HSE06 with r²SCAN's spin-orbit shift predicts that PdS2/HfSe2 bilayer has a computed bandgap of the bottom layer of 1.132 eV and a computed bandgap of the top layer of 2.214 eV.

HSE06 with r²SCAN's spin-orbit shift gives WTeSe on HfSe2 a computed bandgap of the bottom layer of 1.132 eV and a computed bandgap of the top layer of 1.493 eV.

HSE06 with r²SCAN's spin-orbit shift predicts that ZrSeS on MoTeSe has a computed bandgap of the bottom layer of 1.59 eV and a computed bandgap of the top layer of 1.38 eV.

HSE06 with r²SCAN's spin-orbit shift predicts that MoTe2/MoSeTe bilayer has a computed bandgap of the bottom layer of 1.592 eV and a computed bandgap of the top layer of 1.367 eV.

HSE06 with r²SCAN's spin-orbit shift predicts that MoSe2/WSSe bilayer has a computed bandgap of the bottom layer of 1.90 eV and a computed bandgap of the top layer of 1.79 eV.

HSE06 with r²SCAN's spin-orbit shift predicts that CdCl2/In2Se3-oct bilayer has a computed bandgap of the bottom layer of 1.50 eV and a computed bandgap of the top layer of 5.39 eV.

HSE06 with r²SCAN's spin-orbit shift gives PtSSe/HfSSe bilayer a computed bandgap of the bottom layer of 1.41 eV and a computed bandgap of the top layer of 2.11 eV.

HSE06 with r²SCAN's spin-orbit shift predicts that PdS2/PtTe2 bilayer has a computed bandgap of the bottom layer of 0.646 eV and a computed bandgap of the top layer of 2.21 eV.

HSE06 with r²SCAN's spin-orbit shift gives Cu2WS4/MoSi2N4 bilayer a computed bandgap of the bottom layer of 2.396 eV and a computed bandgap of the top layer of 2.485 eV.

HSE06 with r²SCAN's spin-orbit shift gives GaS/BiI3 bilayer a computed bandgap of the bottom layer of 2.16 eV and a computed bandgap of the top layer of 3.30 eV.